Computed values

crystal & symmetry & case & theory & remark & result & expt. \\
\hline
Cr2WO6 & Pbcn & - & r2SCAN+U & - & maximum magnetic moment on an individual atom 2.30 μ_B; saturation magnetisation μ_0M_s 0.00 T; energy of the lowest non-ferromagnetic order relative to the ferromagnetic state -7 meV per magnetic atom & Cr2WO6 (tetragonal, P42/mnm): ordered moment 2.1 μB (for Cr, neutron diffraction) \\
PbGe$_2$O$_6$ & P$\bar{3}$1m & - & r2SCAN & - & volume per atom 10.8 Å3/atom & - \\
rock-salt CsF & Fm$\bar{3}$m & - & vdW-DF3-opt2 & - & elastic tensor component C$_{33}$ 55.0 GPa; elastic tensor component C$_{44}$ 6.9 GPa; elastic tensor component C$_{66}$ 6.9 GPa & C44 7.58 GPa (rocksalt) \\
amorphous Ta$_{62}$Cu$_{38}$ alloy (at.%) & - & - & r2SCAN & a learned potential made the glass; some cells are partly ordered; this method failed its lab check & κ$_e$ + κ$_L$ at 600 K 10.1 W/(m·K) & - \\
Ba$_2$CaOsO$_6$ & Fm$\bar{3}$m & - & r2SCAN & - & E$_{form}$ -2.53 eV per atom & - \\
Rb$_2$Tl$_2$Te$_2$Se & C2/m & - & r2SCAN+rVV10 & - & density of states at the Fermi level with spin-orbit coupling 0.04 per eV per atom & - \\
La2YB10O19 & C2 & - & PBEsol & - & C$_{44}$ 33.3 GPa; C$_{55}$ 65.4 GPa; C$_{66}$ 82.0 GPa; C$_{15}$ 9.2 GPa; C$_{25}$ 9.0 GPa; C$_{35}$ 29.9 GPa & - \\
a-In$_9$Se$_{91}$ (at.%) & - & - & r2SCAN+rVV10 & a learned potential made the glass; this method failed its lab check; its conductivities tend to be low & harmonic Allen-Feldman heat conductivity at 300 K 0.136 W/(m·K); thermal diffusivity coefficient at 300 K 0.104 mm²/s & - \\
Ge$_{2}$TeSe & Pm & Pr substitutional on Ge, site 1a at 0 0 0 & HSE06 & further charges may be stable; 4f levels left out & ε(1+/0) − E$_v$ 0.20 eV; E$_c$ − ε(1+/0) 0.00 eV & - \\
Ga2Sb & P63/mmc & +2.4% uniaxial strain along [0001], other dimensions held & HSE06 & - & calculated electronic band gap 0.00 eV & - \\
cubic HoTe(100) contact on monoclinic Bi$_2$Se$_3$O$_{10}$(110) & - & - & r2SCAN+rVV10 with HSE06 band edges & this method failed a lab check: a barrier's change between two metals on one substrate; 4f levels left out & electron barrier height 0.884 eV; hole barrier height 3.81 eV & - \\
hexagonal Tc(10$\bar{1}$0) contact on tetragonal Ba$_4$Sb$_2$O(001) & - & - & r2SCAN+rVV10 with HSE06 band edges & this method failed a lab check: a barrier's change between two metals on one substrate & electron barrier height -0.0465 eV; hole barrier height 1.00 eV & - \\
rhombohedral Cd5SSeTe3 & R3m & - & HSE06 & - & lowest zone-center optical phonon frequency (negative if imaginary) 22.53 cm^-1 & - \\
aluminium trichloride & No. 12 & at 300 K & r2SCAN+rVV10 & - & cubic force at classical thermal amplitudes (% of harmonic) 15; four-phonon percentage of the total scattering rate of heat-carrying phonons 6; off-diagonal contribution to lattice thermal conductivity in percent 3 & - \\
ordered AlP$_{0.5}$As$_{0.5}$ & R$\bar{3}$m & - & PBEsol & - & lowest zone-center optical phonon frequency (negative if imaginary) 86.35 cm^-1 & - \\
HgRh$_2$Se$_4$ & Fd$\bar{3}$m & substitutional bromine on the selenium site (Br$_{\mathrm{Se}}$) & HSE06 & further charges may be stable & ε(1+/0) − E$_v$ 0.94 eV; E$_c$ − ε(1+/0) 0.01 eV & - \\